DFT results

| compound | symmetry | functional | result |
|---|---|---|---|
| NiMn2O4 | Imma | r²SCAN+U | root-mean-square displacement of nickel atoms along a at 298 K 0.067 Å; root mean square displacement (RMSD) of Ni along the crystallographic b axis at 298 K 0.067 Å; u_rms of Ni along c at 298 K 0.069 Å; root-mean-square displacement of manganese atoms along a at 298 K 0.065 Å; root mean square displacement (RMSD) of Mn along the crystallographic b axis at 298 K 0.070 Å; u_rms of Mn along c at 298 K 0.065 Å |
| Sr₂BN₂Br | R-3m | r²SCAN | u_rms of Sr along c at 298 K 0.118 Å; r.m.s. amplitude of thermal vibration of Sr transverse to the c-axis at T = 298 K 0.101 Å; u_rms of B along c at 298 K 0.107 Å; r.m.s. amplitude of thermal vibration of B transverse to the c-axis at T = 298 K 0.102 Å; u_rms of N along c at 298 K 0.107 Å; r.m.s. amplitude of thermal vibration of N transverse to the c-axis at T = 298 K 0.117 Å |
| Y₆CrSi₂S₁₄ | P1 | r²SCAN | root-mean-square displacement of yttrium atoms along a at 298 K 0.096 Å; root mean square displacement (RMSD) of Y along the crystallographic b axis at 298 K 0.085 Å; u_rms of Y along c at 298 K 0.086 Å; root-mean-square displacement of chromium atoms along a at 298 K 0.109 Å; root mean square displacement (RMSD) of Cr along the crystallographic b axis at 298 K 0.079 Å; u_rms of Cr along c at 298 K 0.090 Å |
| Mg3MoN4 | Pmn21 | r²SCAN | root-mean-square displacement of magnesium atoms along a at 298 K 0.074 Å; root mean square displacement (RMSD) of Mg along the crystallographic b axis at 298 K 0.074 Å; u_rms of Mg along c at 298 K 0.084 Å; root-mean-square displacement of molybdenum atoms along a at 298 K 0.055 Å; root mean square displacement (RMSD) of Mo along the crystallographic b axis at 298 K 0.055 Å; u_rms of Mo along c at 298 K 0.062 Å |
| MgAl₂TeS₆ | C2/c | r²SCAN | root-mean-square displacement of magnesium atoms along a at 298 K 0.118 Å; root mean square displacement (RMSD) of Mg along the crystallographic b axis at 298 K 0.118 Å; u_rms of Mg along c at 298 K 0.105 Å; root-mean-square displacement of aluminum atoms along a at 298 K 0.096 Å; root mean square displacement (RMSD) of Al along the crystallographic b axis at 298 K 0.101 Å; u_rms of Al along c at 298 K 0.095 Å |
| romarchite (tin(II) oxide) | - | r²SCAN+rVV10 | u_rms of Sn along c at 298 K 0.125 Å; r.m.s. amplitude of thermal vibration of Sn transverse to the c-axis at T = 298 K 0.088 Å; u_rms of O along c at 298 K 0.146 Å; r.m.s. amplitude of thermal vibration of O transverse to the c-axis at T = 298 K 0.088 Å |
| SrZnCr₂O₈ | R-3 | r²SCAN | u_rms of O along c at 298 K 0.117 Å; r.m.s. amplitude of thermal vibration of O transverse to the c-axis at T = 298 K 0.109 Å |
| B₄TeO₈ | C2/c | r²SCAN | root-mean-square displacement of oxygen atoms along a at 298 K 0.068 Å; root mean square displacement (RMSD) of O along the crystallographic b axis at 298 K 0.066 Å; u_rms of O along c at 298 K 0.066 Å |
| Ca2P2S6 | P21/c | r²SCAN | root-mean-square displacement of sulfur atoms along a at 298 K 0.114 Å; root mean square displacement (RMSD) of S along the crystallographic b axis at 298 K 0.112 Å; u_rms of S along c at 298 K 0.116 Å |
| YNi4Si | Cmmm | r²SCAN | root-mean-square displacement of silicon atoms along a at 298 K 0.079 Å; root mean square displacement (RMSD) of Si along the crystallographic b axis at 298 K 0.066 Å; u_rms of Si along c at 298 K 0.064 Å |
| Ta₂Ni₃S₈ | Pbam | r²SCAN | root-mean-square displacement of nickel atoms along a at 298 K 0.082 Å; root mean square displacement (RMSD) of Ni along the crystallographic b axis at 298 K 0.081 Å; u_rms of Ni along c at 298 K 0.080 Å; root-mean-square displacement of tantalum atoms along a at 298 K 0.074 Å; root mean square displacement (RMSD) of Ta along the crystallographic b axis at 298 K 0.076 Å; u_rms of Ta along c at 298 K 0.065 Å |
| Y₂MgVO₆ | P2₁/c | r²SCAN+U | root-mean-square displacement of yttrium atoms along a at 298 K 0.070 Å; root mean square displacement (RMSD) of Y along the crystallographic b axis at 298 K 0.062 Å; u_rms of Y along c at 298 K 0.069 Å; root-mean-square displacement of magnesium atoms along a at 298 K 0.066 Å; root mean square displacement (RMSD) of Mg along the crystallographic b axis at 298 K 0.066 Å; u_rms of Mg along c at 298 K 0.063 Å |
| BaLa2Se4 | Pnma | r²SCAN+rVV10 | root-mean-square displacement of barium atoms along a at 298 K 0.106 Å; root mean square displacement (RMSD) of Ba along the crystallographic b axis at 298 K 0.097 Å; u_rms of Ba along c at 298 K 0.106 Å; root-mean-square displacement of lanthanum atoms along a at 298 K 0.099 Å; root mean square displacement (RMSD) of La along the crystallographic b axis at 298 K 0.086 Å; u_rms of La along c at 298 K 0.100 Å |
| SrNi2Fe(PO4)3 | Imma | r²SCAN+U | root-mean-square displacement of strontium atoms along a at 298 K 0.091 Å; root mean square displacement (RMSD) of Sr along the crystallographic b axis at 298 K 0.101 Å; u_rms of Sr along c at 298 K 0.072 Å; root-mean-square displacement of nickel atoms along a at 298 K 0.069 Å; root mean square displacement (RMSD) of Ni along the crystallographic b axis at 298 K 0.064 Å; u_rms of Ni along c at 298 K 0.076 Å |
| K₂TiF₅ | Pnma | r²SCAN+U | root-mean-square displacement of potassium atoms along a at 298 K 0.123 Å; root mean square displacement (RMSD) of K along the crystallographic b axis at 298 K 0.142 Å; u_rms of K along c at 298 K 0.145 Å; root-mean-square displacement of titanium atoms along a at 298 K 0.099 Å; root mean square displacement (RMSD) of Ti along the crystallographic b axis at 298 K 0.085 Å; u_rms of Ti along c at 298 K 0.096 Å |
| V₄SiTe₄ | Pbam | r²SCAN+rVV10 | root-mean-square displacement of tellurium atoms along a at 298 K 0.104 Å; root mean square displacement (RMSD) of Te along the crystallographic b axis at 298 K 0.105 Å; u_rms of Te along c at 298 K 0.098 Å |